Q: What does r²SCAN+rVV10 give for Cs₂KZn₃As₃ (P6̄2m)?
A: The conventional cell volume (Z = 1) is 259.7 Å³ and the volume per atom is 28.85 Å³.

Q: What does HSE06+D3 give for LaBiS3 (Pnma)?
A: The unit cell volume (20 atoms) is 462.8 Å³ and the volume per atom is 23.14 Å³.